Calculated properties

Q: What does r²SCAN give for Zr5Mn4Cu (space group #123)?
A: The Cu-site Vzz is -1.35 ×10²¹ V/m², the asymmetry parameter η of the Cu EFG tensor is 0.00, the Cu quadrupolar coupling magnitude is 7.18 MHz and the highest nuclear quadrupole resonance frequency of copper is 3.59 MHz.

Q: What does r2SCAN+U+rVV10 give for Cs3CrCl7 (space group P21/c)?
A: The Cr-site Vzz is -5.75 ×10²¹ V/m², the asymmetry parameter η of the Cr EFG tensor is 0.77, the Cr quadrupolar coupling magnitude is 20.8 MHz and the highest nuclear quadrupole resonance frequency of chromium is 11.4 MHz.

Task: estimate the r²SCAN result for GdPtAl (space group #62).
Answer: Gd-site Vzz 11.4 ×10²¹ V/m², asymmetry parameter η of the Gd EFG tensor 0.07, Gd quadrupolar coupling magnitude 350 MHz, highest nuclear quadrupole resonance frequency of gadolinium 175 MHz, Al-site Vzz -1.08 ×10²¹ V/m² and asymmetry parameter η of the Al EFG tensor 0.46

Task: estimate the r²SCAN result for La3NiZn3 (space group #44).
Answer: Ni-site Vzz 7.77 ×10²¹ V/m², asymmetry parameter η of the Ni EFG tensor 0.59, Ni quadrupolar coupling magnitude 30.4 MHz and highest nuclear quadrupole resonance frequency of nickel 16.1 MHz

Task: estimate the r2SCAN+rVV10 result for AlSO2Cl3 (space group P-1).
Answer: Al-site Vzz 2.00 ×10²¹ V/m², asymmetry parameter η of the Al EFG tensor 0.91, Al quadrupolar coupling magnitude 7.09 MHz, highest nuclear quadrupole resonance frequency of aluminum 1.90 MHz, S-site Vzz -21.0 ×10²¹ V/m² and asymmetry parameter η of the S EFG tensor 0.03

Q: What does r²SCAN give for SrCuIn5 (space group #123)?
A: The Sr-site Vzz is 1.54 ×10²¹ V/m², the asymmetry parameter η of the Sr EFG tensor is 0.00, the Sr quadrupolar coupling magnitude is 11.4 MHz, the highest nuclear quadrupole resonance frequency of strontium is 1.89 MHz, the Cu-site Vzz is -0.27 ×10²¹ V/m² and the asymmetry parameter η of the Cu EFG tensor is 0.00.

Q: What does r²SCAN give for BaMg2Ti2O7 (space group #44)?
A: The Ba-site Vzz is -4.57 ×10²¹ V/m², the asymmetry parameter η of the Ba EFG tensor is 0.33, the Ba quadrupolar coupling magnitude is 26.1 MHz, the highest nuclear quadrupole resonance frequency of barium is 13.3 MHz, the Mg-site Vzz is -1.23 ×10²¹ V/m² and the asymmetry parameter η of the Mg EFG tensor is 0.55.

Q: What does r²SCAN give for TiVZn (space group #11)?
A: The Ti-site Vzz is -2.76 ×10²¹ V/m², the asymmetry parameter η of the Ti EFG tensor is 0.42, the Ti quadrupolar coupling magnitude is 16.5 MHz, the highest nuclear quadrupole resonance frequency of titanium is 3.47 MHz, the V-site Vzz is 2.01 ×10²¹ V/m² and the asymmetry parameter η of the V EFG tensor is 0.12.

Task: estimate the r²SCAN result for SrAg2InS4 (space group #121).
Answer: In-site Vzz -2.00 ×10²¹ V/m², asymmetry parameter η of the In EFG tensor 0.00, In quadrupolar coupling magnitude 37.4 MHz, highest nuclear quadrupole resonance frequency of indium 6.24 MHz, S-site Vzz -10.8 ×10²¹ V/m² and asymmetry parameter η of the S EFG tensor 0.24

Q: What does r²SCAN give for Ba2PtH6 (space group #64)?
A: The Ba-site Vzz is 1.50 ×10²¹ V/m², the asymmetry parameter η of the Ba EFG tensor is 0.08, the Ba quadrupolar coupling magnitude is 8.56 MHz and the highest nuclear quadrupole resonance frequency of barium is 4.29 MHz.

Q: What does r²SCAN give for Sr2Mg16Ag (space group R3m)?
A: The Ag-site Vzz is 2.30 ×10²¹ V/m² and the asymmetry parameter η of the Ag EFG tensor is 0.00.

Q: What does r2SCAN+rVV10 give for Ag2SnTe2S (space group #36)?
A: The S-site Vzz is -10.7 ×10²¹ V/m², the asymmetry parameter η of the S EFG tensor is 0.82, the S quadrupolar coupling magnitude is 17.9 MHz and the highest nuclear quadrupole resonance frequency of sulfur is 9.90 MHz.

Task: estimate the r²SCAN result for CaPtSi (space group Pnma).
Answer: Ca-site Vzz 1.48 ×10²¹ V/m², asymmetry parameter η of the Ca EFG tensor 0.40, Ca quadrupolar coupling magnitude 1.46 MHz, highest nuclear quadrupole resonance frequency of calcium 0.307 MHz, Si-site Vzz 2.15 ×10²¹ V/m² and asymmetry parameter η of the Si EFG tensor 0.21

Q: What does r2SCAN+rVV10 give for KHgICl2 (space group #11)?
A: The K-site Vzz is 1.14 ×10²¹ V/m², the asymmetry parameter η of the K EFG tensor is 0.58, the K quadrupolar coupling magnitude is 1.67 MHz, the highest nuclear quadrupole resonance frequency of potassium is 0.879 MHz, the I-site Vzz is 69.5 ×10²¹ V/m² and the asymmetry parameter η of the I EFG tensor is 0.02.

Task: estimate the r²SCAN result for MnIr2Al8 (space group #71).
Answer: Mn-site Vzz 2.33 ×10²¹ V/m², asymmetry parameter η of the Mn EFG tensor 0.16, Mn quadrupolar coupling magnitude 18.6 MHz and highest nuclear quadrupole resonance frequency of manganese 5.55 MHz

Q: What does r2SCAN+rVV10 give for Bi4As3Se (space group Pm)?
A: The Se-site Vzz is 6.28 ×10²¹ V/m² and the asymmetry parameter η of the Se EFG tensor is 0.29.